Computed values

Crystal, Symmetry, Method, Remark, Magnetic moment [μB per formula unit]
Na3FeSiO4(CO3), P2_1/m, r2SCAN+U, -, 0.00
RhCo, P3m1, rSCAN, another spin order may be lower, 2.46